Calculated properties

orthorhombic Zr<sub>4</sub>Sr<sub>4</sub>O<sub>11</sub> (space group #38)
functional: HSE
calculated direct band gap: 1.236 eV

Rb2WO4 (space group C2/m), Co on W's site
functional: HSE
(+/0) defect level above the top of the valence band: 0.81 eV
(+/0) defect level below the bottom of the conduction band: 5.36 eV
(0/-) defect level above the top of the valence band: 2.91 eV
(0/-) defect level below the bottom of the conduction band: 3.27 eV
(-/2-) defect level above the top of the valence band: 4.25 eV
(-/2-) defect level below the bottom of the conduction band: 1.92 eV

Cr(OH)F (space group P212121)
functional: r2SCAN+U
atomic volume: 10 Å³/atom

monoclinic ZrNa<sub>3</sub>F<sub>7</sub> (space group #8)
functional: r2SCAN + SOC
band gap E<sub>g</sub> including spin-orbit coupling (r2SCAN): 7.09 eV

hexagonal Cu<sub>2</sub>MgLa (space group #194)
functional: r²SCAN
line resistivity at 8 nm linewidth and 300 K (square cross-section, r2SCAN with any spin-orbit coupling correction): 39.1 micro-ohm cm
Drude relaxation time at 300 K (r2SCAN, with any spin-orbit correction): 7.2 fs
r2SCAN Ziman electron-phonon resistivity at 77 K, SOC-corrected where applicable: 7.13 micro-ohm cm
bare plasma frequency from the r2SCAN functional, after any correction for spin-orbit effects: 4.36 eV
phonon-limited TCR at 300 K: 0.348 % per K
r2SCAN electrical resistivity anisotropy ratio (max/min, including any SOC correction): 2.35

Bi2CoMnO6 (space group C2/c)
functional: r2SCAN+U
percentage change in lattice constant a for a volume change of 1%: 0.38
axial strain ε<sub>b</sub> (%) at a volume strain of 1%: 0.44
percentage lattice strain Δc/c at 1% volume dilatation: 0.22

Ta3NbV4O20 (space group Pm)
functional: r²SCAN
atomic volume: 16 Å³/atom

tetragonal Ga<sub>8</sub>Cu<sub>4</sub>Yb (space group #139)
functional: r²SCAN
mean Bader basin volume V<sub>Bader</sub> of Yb: 15.8 Å³
mean Bader basin volume V<sub>Bader</sub> of Cu: 13.4 Å³
mean Bader basin volume V<sub>Bader</sub> of Ga: 16.0 Å³